Zn3BeTe4 (I-42m), Te on Zn's site, site 2a at 0 0 0 / HSE / (2+/+) level relative to the valence band maximum 0.07 eV / (2+/+) level's depth below the conduction band minimum 2.71 eV / (+/0) level relative to the valence band maximum 0.47 eV / (+/0) level's depth below the conduction band minimum 2.32 eV / (0/-) level relative to the valence band maximum 1.53 eV / (0/-) level's depth below the conduction band minimum 1.26 eV
Ag2Al2TeSe3 (C2), Fe on Al's site / DD-RSH-CAM / (0/-) level relative to the valence band maximum 0.87 eV / (0/-) level's depth below the conduction band minimum 1.84 eV
Ti2Rh2SbAs (Pm), As vacancy, site 1b at 0.62 0.5 0.37 / HSE (remark: further charges may be stable) / (+/0) level relative to the valence band maximum 0.56 eV / (+/0) level's depth below the conduction band minimum 0.94 eV / (0/-) level relative to the valence band maximum 0.63 eV / (0/-) level's depth below the conduction band minimum 0.87 eV / (-/2-) level relative to the valence band maximum 0.89 eV / (-/2-) level's depth below the conduction band minimum 0.61 eV
tetragonal Ga₂SiS (I4̄2d), point defect V_Ga / r2SCAN with HSE06 band edges (remark: further charges may be stable) / (+/-) level relative to the valence band maximum 0.45 eV / (+/-) level's depth below the conduction band minimum 1.67 eV / (-/2-) level relative to the valence band maximum 1.78 eV / (-/2-) level's depth below the conduction band minimum 0.33 eV / (2-/3-) level relative to the valence band maximum 1.92 eV / (2-/3-) level's depth below the conduction band minimum 0.19 eV
tetragonal Zr₃SiO₈ (I4̄2m), point defect V_Zr, 4d site at (0, 0.5, 0.25) / HSE / (+/0) level relative to the valence band maximum 1.54 eV / (+/0) level's depth below the conduction band minimum 4.12 eV / (0/-) level relative to the valence band maximum 1.57 eV / (0/-) level's depth below the conduction band minimum 4.08 eV / (-/4-) level relative to the valence band maximum 1.78 eV / (-/4-) level's depth below the conduction band minimum 3.88 eV
PtP2O6 (Pmna), F on O's site, site 8i at 0.11 0.26 0.83 / HSE / (+/-) level relative to the valence band maximum 1.59 eV / (+/-) level's depth below the conduction band minimum 2.80 eV
triclinic AlK₃As₂ (P1̄), point defect V_As, Wyckoff 2i, at 0.13 0.91 0.54 in direct coordinates / r2SCAN+rVV10 with HSE06 band edges (remark: further charges may be stable) / (3+/2+) level relative to the valence band maximum 0.13 eV / (3+/2+) level's depth below the conduction band minimum 1.02 eV / (2+/+) level relative to the valence band maximum 0.56 eV / (2+/+) level's depth below the conduction band minimum 0.59 eV / (+/0) level relative to the valence band maximum 1.12 eV / (+/0) level's depth below the conduction band minimum 0.03 eV
ilmenite-type SnTiO₃, point defect Ti_Sn / r2SCAN+rVV10 with HSE06 band edges (remark: further charges may be stable) / (2+/+) level relative to the valence band maximum 1.28 eV / (2+/+) level's depth below the conduction band minimum 0.61 eV